First-principles data

According to r2SCAN meta-GGA, monoclinic LiPaN2 in P2/m, No. 10 has an energy released on reaction with solid magnesium of 0.00 eV per Mg atom and a weight gain in the first step of magnesium uptake of 1367.1 %.